r2SCAN meta-GGA predicts that ScInSe3 (space group Cmc21) (carriers: electrons, per-atom: 0.05) has a T_c at 0.05 e/atom electron doping (r2SCAN) of 0.6 K, a superconducting T_c from an anisotropic r2SCAN calculation with 0.05 extra electrons/atom of 0.8 K, an electron-phonon coupling strength calculated with r2SCAN for 0.05 added electrons per atom of 0.43 and an Allen-Dynes logarithmic average frequency ω_ln for n-type doping of 0.05 carriers per atom, calculated with r2SCAN of 9.8 meV.